At the r²SCAN with HSE06 band edges level, interstitial tin (Sn<sub>i</sub>) in intermetallic Ba<sub>2</sub>Sn (#62) (at the chemical potential limit most favorable to the defect) (remark: further charges may be stable) shows a ΔE<sub>f</sub>(q = +1) with the Fermi energy at the VBM of 1.52 eV.
At the r²SCAN with HSE06 band edges level, an oxygen-for-fluorine substitution (OF) in rubidium sodium holmium fluoride Rb<sub>2</sub>NaHoF<sub>6</sub> (#87) (Wyckoff site 4e at 0, 0, 0.26, growth conditions giving the lowest defect formation energy) shows a ΔE<sub>f</sub>(q = +2) with the Fermi energy at the VBM of -1.07 eV, a ΔE<sub>f</sub>(q = +1) with the Fermi energy at the VBM of -0.33 eV, a ΔE<sub>f</sub>(q = 0) with the Fermi energy at the VBM of 1.71 eV and a ΔE<sub>f</sub>(q = -1) with the Fermi energy at the VBM of 6.42 eV.
According to r²SCAN with HSE06 band edges, a nitrogen-for-oxygen substitution (NO) in strontium aluminum niobium oxide Sr<sub>4</sub>AlNbO<sub>8</sub> (#14) (Wyckoff site 4e at 0.05, 0.71, 0.87, growth conditions giving the lowest defect formation energy) has a ΔE<sub>f</sub>(q = +2) with the Fermi energy at the VBM of -1.19 eV, a ΔE<sub>f</sub>(q = +1) with the Fermi energy at the VBM of 0.44 eV, a ΔE<sub>f</sub>(q = 0) with the Fermi energy at the VBM of 2.02 eV and a ΔE<sub>f</sub>(q = -1) with the Fermi energy at the VBM of 3.81 eV.
According to r²SCAN+rVV10 with HSE06 band edges, F on Te's site in HgCdTeSe (R3m) (in the growth that favours it most) (remark: further charges may be stable) has a ΔE<sub>f</sub>(q = +1) with the Fermi energy at the VBM of 0.98 eV and a ΔE<sub>f</sub>(q = -1) with the Fermi energy at the VBM of 1.69 eV.
At the r²SCAN with HSE06 band edges level, a hafnium-for-lanthanum substitution (HfLa) in tetragonal LaOF (at the chemical potential limit most favorable to the defect) shows a ΔE<sub>f</sub>(q = +1) with the Fermi energy at the VBM of -3.11 eV, a ΔE<sub>f</sub>(q = 0) with the Fermi energy at the VBM of 1.63 eV and a ΔE<sub>f</sub>(q = -1) with the Fermi energy at the VBM of 6.50 eV.
At the r²SCAN with HSE06 band edges level, a vacant zinc site (VZn) in 6H-ZnS (#186) (2b site at fractional coordinates 1/3, 2/3, 0.83, optimal growth conditions for forming this defect) (remark: further charges may be stable) shows a ΔE<sub>f</sub>(q = +2) with the Fermi energy at the VBM of 1.67 eV, a ΔE<sub>f</sub>(q = +1) with the Fermi energy at the VBM of 2.56 eV, a ΔE<sub>f</sub>(q = 0) with the Fermi energy at the VBM of 2.77 eV, a ΔE<sub>f</sub>(q = -1) with the Fermi energy at the VBM of 3.26 eV and a ΔE<sub>f</sub>(q = -2) with the Fermi energy at the VBM of 4.47 eV.
According to r²SCAN with HSE06 band edges, a cobalt-for-gallium substitution (CoGa) in gallium aluminum nitride Ga<sub>3</sub>AlN<sub>4</sub> (#6) (1b (0.0 0.5 0.5), allowed μ<sub>i</sub> giving the lowest defect E<sub>form</sub>) has a ΔE<sub>f</sub>(q = +2) with the Fermi energy at the VBM of 1.05 eV, a ΔE<sub>f</sub>(q = +1) with the Fermi energy at the VBM of 1.59 eV, a ΔE<sub>f</sub>(q = 0) with the Fermi energy at the VBM of 2.45 eV and a ΔE<sub>f</sub>(q = -1) with the Fermi energy at the VBM of 4.50 eV.
At the r²SCAN with HSE06 band edges level, Mn on Zn's site in Zn4SeS3 (P-43m) (in the growth that favours it most) shows a ΔE<sub>f</sub>(q = -1) with the Fermi energy at the VBM of 3.94 eV.
According to r²SCAN+rVV10 with HSE06 band edges, a chromium-for-titanium substitution (CrTi) in lead titanium oxide Pb<sub>2</sub>Ti<sub>3</sub>O<sub>8</sub> (#12) (Wyckoff site 4h, x = 0, y = 0.26, z = 0.5, growth conditions giving the lowest defect formation energy) has a ΔE<sub>f</sub>(q = -1) with the Fermi energy at the VBM of 1.09 eV.
According to r²SCAN with HSE06 band edges, Mg on Cu's site in Cu2ZnSiSe2S2 (C2) (in the growth that favours it most) has a ΔE<sub>f</sub>(q = +1) with the Fermi energy at the VBM of 0.07 eV, a ΔE<sub>f</sub>(q = 0) with the Fermi energy at the VBM of 2.10 eV and a ΔE<sub>f</sub>(q = -1) with the Fermi energy at the VBM of 4.51 eV.
According to r²SCAN with HSE06 band edges, a carbon-for-arsenic substitution (CAs) in AgGa<sub>3</sub>As<sub>2</sub>Se<sub>2</sub> (#115) (at the chemical potential limit most favorable to the defect) has a ΔE<sub>f</sub>(q = 0) with the Fermi energy at the VBM of 2.45 eV and a ΔE<sub>f</sub>(q = -1) with the Fermi energy at the VBM of 2.50 eV.
At the r²SCAN with HSE06 band edges level, a fluorine-for-oxygen substitution (FO) in alumotantite (AlTaO<sub>4</sub>) (Wyckoff 8d, x = 0.23, y = 0.19, z = 0.08, optimal growth conditions for forming this defect) (remark: further charges may be stable) shows a ΔE<sub>f</sub>(q = +1) with the Fermi energy at the VBM of -3.53 eV and a ΔE<sub>f</sub>(q = 0) with the Fermi energy at the VBM of 0.97 eV.
At the r²SCAN with HSE06 band edges level, an oxygen antisite on the nitrogen site (ON) in La<sub>5</sub>O<sub>2</sub>NS<sub>4</sub> (#12) (at the chemical potential limit most favorable to the defect) (remark: further charges may be stable) shows a ΔE<sub>f</sub>(q = +1) with the Fermi energy at the VBM of -1.92 eV and a ΔE<sub>f</sub>(q = 0) with the Fermi energy at the VBM of 0.31 eV.
According to r²SCAN with HSE06 band edges, a vacant silver site (VAg) in AgNO<sub>3</sub> (#161) (atomic chemical potentials pinned by the products of host decomposition) (remark: further charges may be stable) has a ΔE<sub>f</sub>(q = 0) with the Fermi energy at the VBM of 0.69 eV and a ΔE<sub>f</sub>(q = -1) with the Fermi energy at the VBM of 2.04 eV.
According to r²SCAN+rVV10 with HSE06 band edges, a sulfur antisite on the selenium site (SSe) in Cd<sub>5</sub>SeS<sub>4</sub> (#160) (at the chemical potential limit most favorable to the defect) has a ΔE<sub>f</sub>(q = +1) with the Fermi energy at the VBM of 0.29 eV and a ΔE<sub>f</sub>(q = 0) with the Fermi energy at the VBM of -0.08 eV.
According to r²SCAN+rVV10 with HSE06 band edges, a vacant bismuth site (VBi) in bismuthinite (Bi<sub>2</sub>S<sub>3</sub>) (#62) (Wyckoff position 4c at (0.01, 0.25, 0.17), growth conditions giving the defect its lowest formation energy) has a ΔE<sub>f</sub>(q = +3) with the Fermi energy at the VBM of -1.20 eV, a ΔE<sub>f</sub>(q = +2) with the Fermi energy at the VBM of -0.40 eV, a ΔE<sub>f</sub>(q = +1) with the Fermi energy at the VBM of 0.12 eV, a ΔE<sub>f</sub>(q = 0) with the Fermi energy at the VBM of 1.79 eV, a ΔE<sub>f</sub>(q = -1) with the Fermi energy at the VBM of 2.59 eV and a ΔE<sub>f</sub>(q = -2) with the Fermi energy at the VBM of 4.38 eV.
According to r²SCAN with HSE06 band edges, an antimony-for-germanium substitution (SbGe) in ZnGeAsP (#9) (at the chemical potential limit most favorable to the defect) has a ΔE<sub>f</sub>(q = +1) with the Fermi energy at the VBM of 0.33 eV, a ΔE<sub>f</sub>(q = 0) with the Fermi energy at the VBM of 1.57 eV, a ΔE<sub>f</sub>(q = -1) with the Fermi energy at the VBM of 3.09 eV, a ΔE<sub>f</sub>(q = -2) with the Fermi energy at the VBM of 5.43 eV and a ΔE<sub>f</sub>(q = -3) with the Fermi energy at the VBM of 7.22 eV.
According to r²SCAN with HSE06 band edges, a magnesium-for-aluminum substitution (MgAl) in ZnAlAsS (#160) (at the chemical potential limit most favorable to the defect) has a ΔE<sub>f</sub>(q = 0) with the Fermi energy at the VBM of 2.06 eV and a ΔE<sub>f</sub>(q = -1) with the Fermi energy at the VBM of 2.23 eV.
At the r²SCAN with HSE06 band edges level, a vacant silicon site (VSi) in Li<sub>4</sub>Ca<sub>2</sub>MgSi<sub>2</sub>N<sub>6</sub> (#12) (at the chemical potential limit most favorable to the defect) shows a ΔE<sub>f</sub>(q = -4) with the Fermi energy at the VBM of 13.52 eV.
At the r²SCAN with HSE06 band edges level, interstitial oxygen (O<sub>i</sub>) in radium indium oxide Ra<sub>2</sub>In<sub>2</sub>O<sub>5</sub> (#46) (at the chemical potential limit most favorable to the defect) (remark: further charges may be stable) shows a ΔE<sub>f</sub>(q = -1) with the Fermi energy at the VBM of 1.88 eV and a ΔE<sub>f</sub>(q = -2) with the Fermi energy at the VBM of 2.92 eV.
At the r²SCAN+rVV10 with HSE06 band edges level, a vacant strontium site (VSr) in Sr<sub>4</sub>Se<sub>3</sub>S (#166) (Wyckoff position 6c at (0, 0, 0.13), growth conditions giving the defect its lowest formation energy) shows a ΔE<sub>f</sub>(q = +2) with the Fermi energy at the VBM of 2.08 eV, a ΔE<sub>f</sub>(q = -1) with the Fermi energy at the VBM of 3.27 eV and a ΔE<sub>f</sub>(q = -2) with the Fermi energy at the VBM of 4.18 eV.
At the r²SCAN with HSE06 band edges level, a vacant oxygen site (VO) in calcium titanium oxide Ca<sub>2</sub>TiO<sub>4</sub> (#62) (Wyckoff position 4c at (0.05, 0.25, 0.72), growth conditions giving the defect its lowest formation energy) (remark: further charges may be stable) shows a ΔE<sub>f</sub>(q = +2) with the Fermi energy at the VBM of -5.34 eV, a ΔE<sub>f</sub>(q = +1) with the Fermi energy at the VBM of -2.30 eV and a ΔE<sub>f</sub>(q = 0) with the Fermi energy at the VBM of 1.33 eV.
According to r²SCAN with HSE06 band edges, a fluorine-for-oxygen substitution (FO) in triclinic CaGe<sub>2</sub>O<sub>5</sub> (most favourable growth environment for this defect, position 2i, (x, y, z) = (0.07, 0.93, 0.25)) (remark: further charges may be stable) has a ΔE<sub>f</sub>(q = +1) with the Fermi energy at the VBM of -2.36 eV and a ΔE<sub>f</sub>(q = -1) with the Fermi energy at the VBM of 6.69 eV.
At the r²SCAN with HSE06 band edges level, a praseodymium-for-cadmium substitution (PrCd) in Cu<sub>2</sub>CdSiSeS<sub>3</sub> (#8) (at the chemical potential limit most favorable to the defect) shows a ΔE<sub>f</sub>(q = +1) with the Fermi energy at the VBM of 0.22 eV, a ΔE<sub>f</sub>(q = 0) with the Fermi energy at the VBM of 2.28 eV and a ΔE<sub>f</sub>(q = -1) with the Fermi energy at the VBM of 4.66 eV.
At the r²SCAN+rVV10 with HSE06 band edges level, a lithium-for-cadmium substitution (LiCd) in copper cadmium aluminum telluride CuCdAlTe<sub>3</sub> (#8) (at the chemical potential limit most favorable to the defect) shows a ΔE<sub>f</sub>(q = 0) with the Fermi energy at the VBM of 0.42 eV and a ΔE<sub>f</sub>(q = -1) with the Fermi energy at the VBM of 0.57 eV.
According to r²SCAN+rVV10 with HSE06 band edges, Se vacancy in Mg4Se3S (Pmn21) (site 2a at 0 0.16 0.62, in the growth that favours it most) (remark: further charges may be stable) has a ΔE<sub>f</sub>(q = +2) with the Fermi energy at the VBM of -2.70 eV, a ΔE<sub>f</sub>(q = +1) with the Fermi energy at the VBM of -0.54 eV, a ΔE<sub>f</sub>(q = 0) with the Fermi energy at the VBM of 1.60 eV, a ΔE<sub>f</sub>(q = -1) with the Fermi energy at the VBM of 5.49 eV and a ΔE<sub>f</sub>(q = -2) with the Fermi energy at the VBM of 10.06 eV.
At the r²SCAN with HSE06 band edges level, Al vacancy in Ga7AlO12 (P-1) (in the growth that favours it most) shows a ΔE<sub>f</sub>(q = +2) with the Fermi energy at the VBM of 4.22 eV, a ΔE<sub>f</sub>(q = +1) with the Fermi energy at the VBM of 5.16 eV, a ΔE<sub>f</sub>(q = -2) with the Fermi energy at the VBM of 9.85 eV and a ΔE<sub>f</sub>(q = -3) with the Fermi energy at the VBM of 12.47 eV.
According to r²SCAN with HSE06 band edges, a cobalt-for-gallium substitution (CoGa) in CdGa<sub>4</sub>P<sub>4</sub>S (#160) (3a site (0, 0, 0.2), most favorable growth conditions for the defect) (remark: further charges may be stable) has a ΔE<sub>f</sub>(q = +1) with the Fermi energy at the VBM of 1.64 eV, a ΔE<sub>f</sub>(q = 0) with the Fermi energy at the VBM of 1.90 eV, a ΔE<sub>f</sub>(q = -1) with the Fermi energy at the VBM of 2.15 eV, a ΔE<sub>f</sub>(q = -2) with the Fermi energy at the VBM of 4.02 eV, a ΔE<sub>f</sub>(q = -3) with the Fermi energy at the VBM of 6.76 eV and a ΔE<sub>f</sub>(q = -4) with the Fermi energy at the VBM of 9.67 eV.
According to r²SCAN with HSE06 band edges, a silicon-for-gallium substitution (SiGa) in Mg<sub>2</sub>GaSbN<sub>4</sub> (#31) (atomic chemical potentials pinned by the products of host decomposition) has a ΔE<sub>f</sub>(q = +1) with the Fermi energy at the VBM of -0.96 eV and a ΔE<sub>f</sub>(q = 0) with the Fermi energy at the VBM of 1.65 eV.
At the r²SCAN with HSE06 band edges level, a vacant magnesium site (VMg) in magnesium zinc sulfide MgZn<sub>2</sub>S<sub>3</sub> (#44) (at the chemical potential limit most favorable to the defect) shows a ΔE<sub>f</sub>(q = +4) with the Fermi energy at the VBM of 1.27 eV, a ΔE<sub>f</sub>(q = +2) with the Fermi energy at the VBM of 1.07 eV, a ΔE<sub>f</sub>(q = 0) with the Fermi energy at the VBM of 2.77 eV, a ΔE<sub>f</sub>(q = -1) with the Fermi energy at the VBM of 3.47 eV and a ΔE<sub>f</sub>(q = -2) with the Fermi energy at the VBM of 5.15 eV.
According to r²SCAN+rVV10 with HSE06 band edges, a vacant thallium site (VTl) in LiTlHPO<sub>3</sub> (#5) (atomic chemical potentials pinned by the products of host decomposition) (remark: further charges may be stable) has a ΔE<sub>f</sub>(q = -1) with the Fermi energy at the VBM of 3.52 eV, a ΔE<sub>f</sub>(q = -2) with the Fermi energy at the VBM of 8.46 eV and a ΔE<sub>f</sub>(q = -3) with the Fermi energy at the VBM of 13.69 eV.
At the r²SCAN+rVV10 with HSE06 band edges level, Pr on Ba's site in perovskite BaZrS3 (Pnma) (in the growth that favours it most) shows a ΔE<sub>f</sub>(q = +1) with the Fermi energy at the VBM of -1.71 eV and a ΔE<sub>f</sub>(q = 0) with the Fermi energy at the VBM of 0.10 eV.